DFT results

compound & symmetry & theory & E_f [eV atom⁻¹] \\
\hline
olivine-type NaYGeO4 & - & DFT (r2SCAN) & -2.69 \\
PaUCo2 & P2221 & DFT (r2SCAN) & -0.16 \\